Calculated properties

Mo5W3N8 [P-6m2] was studied in DFT (r2SCAN), where its unit cell volume equals 161.4 Å³ and its number of formula units Z equals 1. Within SevenNet-0 (machine-learned potential), Cd2Zn3Se5 [I-4m2] is found to have a unit cell volume of 520.6 Å³ and a number of atoms in the cell of 20. Within B3LYP, zirconium triselenide [P21/m] (remark: it relaxed far from the starting structure) is found to have a unit cell volume (8 atoms) of 306.5 Å³. InGaO3 [Cm] was studied in SevenNet-l3i5 (machine-learned potential), where its volume of the unit cell equals 249.7 Å³ and its number of atoms in the cell equals 20. Within PET-OMAD-S (machine-learned potential), SnSiO4 [P-421m] is found to have a conventional cell volume of 118.7 Å³, a number of formula units Z of 2 and a volume per atom of 9.888 Å³. AlInAsSb [P4/mmm] was studied in hybrid DFT (HSE06), where its unit cell volume equals 92.71 Å³ and its number of formula units Z equals 1. Within DFT (r2SCAN), NiYGe2 [Cmcm] is found to have a cell volume V of 281.4 Å³ and a number of formula units Z of 4. Within vdW-DF, RuNiZn2 [P4/mmm] is found to have a volume of the unit cell (4 atoms) of 53.99 Å³.